Calculated properties

DFT-r2SCAN run on LaScCu₂Sn₂ in P3̄m1 finished: Vzz(Sn) = 2.77 ×10²¹ V/m², asymmetry parameter η of the Sn EFG tensor = 0.00
DFT-r2SCAN run on Ti₆ON in P3̄1c finished: Vzz(Ti) = -3.08 ×10²¹ V/m², asymmetry parameter η of the Ti EFG tensor = 0.96, absolute value of the nuclear quadrupole coupling constant of titanium = 18.4 MHz, position of the highest-frequency peak in the titanium NQR spectrum = 3.55 MHz, Vzz(O) = -0.31 ×10²¹ V/m², asymmetry parameter η of the O EFG tensor = 0.00
DFT-r2SCAN run on La₅Ir₃Ga₂ in I2₁3 finished: Vzz(Ga) = 3.56 ×10²¹ V/m², asymmetry parameter η of the Ga EFG tensor = 0.00, absolute value of the nuclear quadrupole coupling constant of gallium = 14.7 MHz, position of the highest-frequency peak in the gallium NQR spectrum = 7.36 MHz
DFT-r2SCAN run on La₂Ni₃SnGe₄ in P4̄m2 finished: Vzz(La) = 5.42 ×10²¹ V/m², asymmetry parameter η of the La EFG tensor = 0.76, absolute value of the nuclear quadrupole coupling constant of lanthanum = 27.0 MHz, position of the highest-frequency peak in the lanthanum NQR spectrum = 5.44 MHz, Vzz(Sn) = -8.17 ×10²¹ V/m², asymmetry parameter η of the Sn EFG tensor = 0.00
DFT-r2SCAN run on Y₄MnGa₁₂ in Im3̄m finished: Vzz(Y) = 2.61 ×10²¹ V/m², asymmetry parameter η of the Y EFG tensor = 0.00, Vzz(Mn) = 0.00 ×10²¹ V/m²
r2SCAN+rVV10 run on KTlSnBr6 in P-31c finished: Vzz(K) = 1.06 ×10²¹ V/m², asymmetry parameter η of the K EFG tensor = 0.00, absolute value of the nuclear quadrupole coupling constant of potassium = 1.54 MHz, position of the highest-frequency peak in the potassium NQR spectrum = 0.771 MHz, Vzz(Tl) = 4.03 ×10²¹ V/m², asymmetry parameter η of the Tl EFG tensor = 0.00
DFT-r2SCAN run on Zr₄RhPd in Cmmm finished: Vzz(Rh) = -3.70 ×10²¹ V/m², asymmetry parameter η of the Rh EFG tensor = 0.01, Vzz(Pd) = -6.27 ×10²¹ V/m², asymmetry parameter η of the Pd EFG tensor = 0.02, absolute value of the nuclear quadrupole coupling constant of palladium = 100 MHz, position of the highest-frequency peak in the palladium NQR spectrum = 30.0 MHz
DFT-r2SCAN run on Ba₃Sc₂O₅S in P4/mmm finished: Vzz(Sc) = 6.50 ×10²¹ V/m², asymmetry parameter η of the Sc EFG tensor = 0.00, absolute value of the nuclear quadrupole coupling constant of scandium = 34.6 MHz, position of the highest-frequency peak in the scandium NQR spectrum = 7.41 MHz, Vzz(S) = 3.51 ×10²¹ V/m², asymmetry parameter η of the S EFG tensor = 0.00